Simulation summary

LuSnGe in Cmcm
functional: r²SCAN
unit cell volume: 268.8 Å³
number of atoms in the cell: 12
volume per atom: 22.40 Å³

ZnMnS₂ in Cm, #8
functional: PET-OMat-S (machine-learned potential)
unit cell volume: 169.7 Å³
number of atoms in the cell: 8
volume per atom: 21.21 Å³

CuNbO3F in P-1
functional: r2SCAN+U
unit cell volume: 138.8 Å³
number of formula units Z: 2

KLaBi in I4/mmm
functional: MACE-MPA-0 (machine-learned potential)
unit cell volume (12 atoms): 482.0 Å³

Pb2SnI6 in R-3m
functional: rev-vdW-DF2
unit cell volume (hexagonal axes, 27 atoms): 1130 Å³

half-Heusler LaPtBi in F4̄3m, #216
functional: r²SCAN
unit cell volume (Z = 4): 334.0 Å³

SrCd₄Se₂S₃ in Immm, #71
functional: r²SCAN
unit cell volume (20 atoms): 455.5 Å³
volume per atom: 22.77 Å³

RuN₄ in P1̄, #2
functional: PET-OMat-S (machine-learned potential)
remark: doubtful: it relaxed to a cell whose proportions differ from the given one's by over 8%
unit cell volume (Z = 1): 41.90 Å³

Li₉Np₂N₈ in I4/mmm, #139
functional: r²SCAN
unit cell volume: 458.3 Å³
number of atoms in the cell: 38

MgAgSb in F4̄3m, #216
functional: r2SCAN-L
unit cell volume (12 atoms): 278.3 Å³

SrCaPbSnO₆ in Pc, #7
functional: HSE
unit cell volume: 268.3 Å³
number of formula units Z: 2

α-CuGaO₂
functional: HSE
unit cell volume (hexagonal axes, Z = 3): 131.8 Å³

NbRuN in P4/nmm, #129
functional: AM05
unit cell volume (Z = 2): 70.13 Å³

LaCuSeTe in R3̄m, #166
functional: GGA-PBEsol
unit cell volume (hexagonal axes): 625.9 Å³
number of atoms in the cell: 24

Li₃Pd₄Pb in P4/mmm, #123
functional: GGA-PBEsol
unit cell volume: 115.1 Å³
number of atoms in the cell: 8
volume per atom: 14.39 Å³

Nb₂MoB₄ in Immm, #71
functional: r²SCAN
unit cell volume (Z = 2): 142.8 Å³

YScS3 in Cmcm
functional: r2SCAN+rVV10
unit cell volume (20 atoms): 409.6 Å³

NiAs-type VP in P63/mmc
functional: GGA-PBEsol
unit cell volume: 51.47 Å³
number of atoms in the cell: 4
volume per atom: 12.87 Å³

BaCaZn in I4mm, #107
functional: LDA
unit cell volume: 187.4 Å³
number of atoms in the cell: 6

HfTiO4 in P2/c
functional: r²SCAN
unit cell volume (12 atoms): 132.8 Å³

TiTaO₄ in P2₁/c, #14
functional: SevenNet-0 (machine-learned potential)
unit cell volume: 273.1 Å³
number of formula units Z: 4

Ca3Se2Te in P-3m1
functional: PET-OMAD-S (machine-learned potential)
unit cell volume: 162.6 Å³
number of formula units Z: 1
volume per atom: 27.10 Å³

La₂Ir₂Al₂Ga in C2/m, #12
functional: GGA-PBEsol
unit cell volume: 283.3 Å³
number of atoms in the cell: 14
volume per atom: 20.24 Å³

InGa3P4 in R3m
functional: PET-OMat-S (machine-learned potential)
unit cell volume (hexagonal axes, 24 atoms): 533.5 Å³
volume per atom: 22.23 Å³

HfNb4 in C2/m
functional: PET-OMAD-S (machine-learned potential)
unit cell volume (10 atoms): 182.2 Å³
volume per atom: 18.22 Å³

Sc6Y3GaN10 in Amm2
functional: PET-MAD-S 1.6 (machine-learned potential)
unit cell volume: 493.8 Å³
number of atoms in the cell: 40

NbMo₂W in P4/mmm, #123
functional: HSE
unit cell volume: 63.99 Å³
number of atoms in the cell: 4

RbPt₂IrSe₆ in P6₃/mcm, #193
functional: r2SCAN+rVV10
unit cell volume: 573.0 Å³
number of formula units Z: 2

ZrReSi in P4/nmm
functional: r²SCAN
unit cell volume: 101.3 Å³
number of formula units Z: 2
volume per atom: 16.89 Å³

TaAl in P6̄m2, #187
functional: GGA-PBEsol
unit cell volume (2 atoms): 33.74 Å³
volume per atom: 16.87 Å³

BiCuS₂ in P3m1, #156
functional: r²SCAN
unit cell volume: 86.28 Å³
number of formula units Z: 1

Sc2O3 in C2/m
functional: r²SCAN
unit cell volume (20 atoms): 240.6 Å³
volume per atom: 12.03 Å³